Computed values

Se4Tb3 (I-43d) by r2SCAN meta-GGA -> electronic DOS at the Fermi energy 0.66 per eV per atom
Ba2RuAgN (P4/mmm) by r2SCAN+rVV10 -> electronic DOS at the Fermi energy 0.41 per eV per atom
CN3O4Sc8 (R-3m) by r2SCAN meta-GGA -> electronic DOS at the Fermi energy 0.24 per eV per atom
Ni3Sn4 (C2/m) by r2SCAN meta-GGA -> electronic DOS at the Fermi energy 0.39 per eV per atom